With r2SCAN+rVV10, we obtain for orthorhombic strontium aluminum phosphide (Sr3Al2P4) in Pnnm a heat capacity at constant volume (50 K) of 47.7 J/(mol K), a heat capacity at constant volume (100 K) of 116.1 J/(mol K), a heat capacity at constant volume (200 K) of 180.9 J/(mol K), a heat capacity at constant volume (298 K) of 202.5 J/(mol K), a heat capacity at constant volume (600 K) of 218.7 J/(mol K) and a heat capacity at constant volume (1000 K) of 222.3 J/(mol K).
Calculations on rhombohedral Co5Be3GeSi in R3m with a learned potential, quasi-harmonic to first order, at constant pressure, on a structure that the potential relaxed and DFT didn't yield a molar heat capacity Cp at 300 K using a machine-learning force field of 209 J/(mol K).
Calculations on Ca4Ag3Ga in P4/mmm with r2SCAN meta-GGA yield an energy above the convex hull of 34 meV atom⁻¹, an atomisation energy per atom of 2.80 eV atom⁻¹, a density of states at the Fermi energy of 0.66 per eV per atom, an unrenormalised electronic heat capacity coefficient of 12.48 mJ/(mol K²) and a ρ of 4.63 g cm⁻³.
With r2SCAN meta-GGA, we obtain for hexagonal zirconium monoxide (ZrO) an energy above the convex hull of 0.0 meV atom⁻¹, an atomisation energy per atom of 7.17 eV atom⁻¹, a density of states at the Fermi energy of 0.02 per eV per atom, an unrenormalised electronic heat capacity coefficient of 0.12 mJ/(mol K²) and a ρ of 6.92 g cm⁻³.
With PBEsol+DMFT, we obtain for orthorhombic Pt3Ni3Zn2 intermetallic in Pmmm a coefficient of the T-linear term in the electronic heat capacity of 46.680 mJ/(mol K²).
Calculations on orthorhombic Ca6Ni2Sn intermetallic in Immm with r2SCAN meta-GGA yield an energy above the convex hull of 67 meV atom⁻¹, an atomisation energy per atom of 3.03 eV atom⁻¹, a density of states at the Fermi energy of 0.46 per eV per atom, an unrenormalised electronic heat capacity coefficient of 9.81 mJ/(mol K²), a ρ of 3.14 g cm⁻³ and a DFT+SOC formation energy of -0.246 eV atom⁻¹.
Calculations on tetragonal IrRh2Ni5 intermetallic in I4/mmm with PBEsol+DMFT yield a coefficient of the T-linear term in the electronic heat capacity of 55.528 mJ/(mol K²).
Calculations on CuAu-ordered copper indium sulfide (CuInS2) in P-4m2 with r2SCAN meta-GGA yield a directionally averaged linear coefficient of thermal expansion (CTE) at 300 K of 8.258 ×10⁻⁶ K⁻¹, an average Grüneisen parameter at 300 K of 1.028, a heat capacity Cp at 300 K of 92.28 J/(mol K) and a S at 298.15 K of 133.24 J/(mol K).
With PBEsol+DMFT, we obtain for Ti3FeAl4 in P4/mmm (on the lattice of Mn3FeAl4) a coefficient of the T-linear term in the electronic heat capacity of 20.584 mJ/(mol K²).
Calculations on tetragonal Hf5RhCo4 intermetallic in P4/mmm with PBEsol+DMFT yield a coefficient of the T-linear term in the electronic heat capacity of 34.69 mJ/(mol K²).
Calculations on double perovskite strontium aluminum tantalate (Sr2AlTaO6) with r2SCAN, harmonic yield a ratio of upper to lower edge energy of the lowest-energy phonon gap with the r2SCAN meta-GGA (taken as 1 if gapless) of 1.16, a zero-point vibrational energy (ZPVE) from the r2SCAN meta-GGA of 65.1 meV atom⁻¹ and a r²SCAN-calculated S_vib at 298 K of 203 J/(mol K).
Calculations on TaTiNb5V5 in P2/m with PBEsol+DMFT yield a coefficient of the T-linear term in the electronic heat capacity of 66.71 mJ/(mol K²).
With PBEsol+DMFT, we obtain for orthorhombic Mg2Sc2Ni intermetallic in Fmmm a coefficient of the T-linear term in the electronic heat capacity of 7.405 mJ/(mol K²).
With r2SCAN meta-GGA, we obtain for trigonal vanadium chromium phosphide (VCrP2) in P-3m1 an energy above the convex hull of 0.0 meV atom⁻¹, an atomisation energy per atom of 4.48 eV atom⁻¹, a density of states at the Fermi energy of 0.16 per eV per atom, an unrenormalised electronic heat capacity coefficient of 1.48 mJ/(mol K²) and a ρ of 4.84 g cm⁻³.
Calculations on Ag5Cu3F12 in P-62m with r2SCAN meta-GGA yield an energy above the convex hull of 8 meV atom⁻¹, an atomisation energy per atom of 3.33 eV atom⁻¹, a density of states at the Fermi energy of 0.24 per eV per atom, an unrenormalised electronic heat capacity coefficient of 11.4 mJ/(mol K²) and a ρ of 6.03 g cm⁻³.
Calculations on amorphous Ta71Al18Ba11 oxide with r2SCAN+rVV10 (remark: a learned potential made the glass) yield a S_vib at T = 300 K of 2.43 k_B per atom and a zero-point vibrational energy (ZPVE) of 72.9 meV atom⁻¹.